Calculated properties

According to GGA-PBEsol, ordered In₀.₅Ga₀.₅Al₂NP₂ (#8) (remark: doubtful) has a one-third of the trace of the high-frequency dielectric tensor of 8.826 and a zero-frequency electronic refractive index (directional average) of 2.971.

According to GGA-PBEsol, B2AlP2As (I-4m2) (remark: doubtful) has a one-third of the trace of the high-frequency dielectric tensor of 10.44 and a zero-frequency electronic refractive index (directional average) of 3.230.

At the r²SCAN+D3(BJ)-ATM level, Ca1 Ge4 O9 (#5) (-1% biaxial strain parallel to (010)) shows a one-third of the trace of the high-frequency dielectric tensor of 3.271 and a zero-frequency electronic refractive index (directional average) of 1.808.

According to GGA-PBEsol, Cd2 Se3 Zn1 (#9) (remark: doubtful) has a one-third of the trace of the high-frequency dielectric tensor of 7.952 and a zero-frequency electronic refractive index (directional average) of 2.820.

According to r²SCAN, Mg5 S2 Se2 Te2 Zn1 (#1) has a one-third of the trace of the high-frequency dielectric tensor of 4.727 and a zero-frequency electronic refractive index (directional average) of 2.174.

At the LDA level, Al6 O12 W1 (#148) shows a one-third of the trace of the high-frequency dielectric tensor of 4.306, a zero-frequency electronic refractive index (directional average) of 2.075 and an extraordinary minus ordinary refractive index of -0.041.

At the r²SCAN level, MgZn7S4O4 (Cm) shows a one-third of the trace of the high-frequency dielectric tensor of 4.882 and a zero-frequency electronic refractive index (directional average) of 2.209.

At the GGA-PBEsol level, Rb2SnCl2I4 (C2/m) (remark: doubtful) shows a one-third of the trace of the high-frequency dielectric tensor of 4.158 and a zero-frequency electronic refractive index (directional average) of 2.039.

According to r²SCAN, Ba1 Bi1 O6 Sr1 Ta1 (#8) has a one-third of the trace of the high-frequency dielectric tensor of 5.032 and a zero-frequency electronic refractive index (directional average) of 2.243.

At the GGA-PBEsol level, ZrSi4C5 (P3m1) (on the lattice of TiSi4C5) (remark: doubtful) shows a one-third of the trace of the high-frequency dielectric tensor of 10.63 and a zero-frequency electronic refractive index (directional average) of 3.261.

At the r²SCAN level, ordered TlCd₀.₅Zn₀.₅F₃ (#123) (-1.2% biaxial strain parallel to (001)) shows a one-third of the trace of the high-frequency dielectric tensor of 3.165, a zero-frequency electronic refractive index (directional average) of 1.779 and an extraordinary minus ordinary refractive index of -0.003.

According to r²SCAN+D3(BJ)-ATM, O12 Sc6 W1 (#148) has a one-third of the trace of the high-frequency dielectric tensor of 4.814, a zero-frequency electronic refractive index (directional average) of 2.194 and an extraordinary minus ordinary refractive index of -0.051.

According to GGA-PBEsol, ordered SrHf₀.₅Zr₀.₅O₃ (#87) has a one-third of the trace of the high-frequency dielectric tensor of 4.561, a zero-frequency electronic refractive index (directional average) of 2.136 and an extraordinary minus ordinary refractive index of 0.034.

At the GGA-PBEsol level, C2 Cu1 Na1 (#123) (-1% biaxial strain parallel to (110)) (remark: doubtful) shows a one-third of the trace of the high-frequency dielectric tensor of 5.011 and a zero-frequency electronic refractive index (directional average) of 2.239.

According to N12, S1 Zn1 (#87) has a one-third of the trace of the high-frequency dielectric tensor of 4.680, a zero-frequency electronic refractive index (directional average) of 2.163 and an extraordinary minus ordinary refractive index of 0.035. In the lab, S1 Zn1 (S1 Zn1 type) shows an electronic permittivity of 5.07. In the lab, S1 Zn1 (wurtzite, P63mc) shows a size of the birefringence of 0.004 (single crystal, at 1400 nm). In the lab, S1 Zn1 (β, cubic, F-43m) shows a refractive index of 2.368 (single crystal, at 589 nm).